First-principles data

| Crystal | Space group | System | Method | Result |
|---|---|---|---|---|
| kesterite-type Ag2GeS4Zn | - | - | AMSET without the carriers' screening of phonons (r2SCAN's bands fitted to HSE06's, with spin-orbit coupling) | mobility of electrons at 600 K by AMSET 92 cm²/(V s); peak power factor with electrons at 600 K by AMSET 4.4 μW/(cm K²); Seebeck coefficient with 10¹⁹ electrons per cm³ at 600 K by AMSET -194 μV/K; peak figure of merit with electrons at 600 K for an assumed lattice 0.22; mobility of electrons at 600 K by AMSET along the second-best axis 88 cm²/(V s); rate at which polar phonons scatter electrons in the pure crystal at 600 K 76.9 per ps |
| AgZn<sub>2</sub>InS<sub>4</sub> | I-4 | temperature: 600, bands: hse06, carriers: electrons, doping: 19 | AMSET without the carriers' screening of phonons (r2SCAN's bands fitted to HSE06's, with spin-orbit coupling) | mobility of electrons at 600 K by AMSET 90 cm²/(V s); mobility of electrons at 600 K by AMSET along the second-best axis 89 cm²/(V s); share of polar phonons in the pure crystal's scattering of electrons at 600 K 96 %; rate at which polar phonons scatter electrons in the pure crystal at 600 K 90.1 per ps; mobility with 10¹⁹ electrons per cm³ at 600 K by AMSET 67 cm²/(V s); conductivity with 10¹⁹ electrons per cm³ at 600 K by AMSET 107 S/cm |
| TlInSe<sub>2</sub> | R-3m | temperature: 600, bands: hse06, carriers: electrons, doping: 19 | AMSET without the carriers' screening of phonons (r2SCAN's bands fitted to HSE06's, with spin-orbit coupling) | mobility of electrons at 600 K by AMSET 56 cm²/(V s); mobility of electrons at 600 K by AMSET along the second-best axis 47 cm²/(V s); share of polar phonons in the pure crystal's scattering of electrons at 600 K 98 %; rate at which polar phonons scatter electrons in the pure crystal at 600 K 144.9 per ps; mobility with 10¹⁹ electrons per cm³ at 600 K by AMSET 54 cm²/(V s); conductivity with 10¹⁹ electrons per cm³ at 600 K by AMSET 88 S/cm |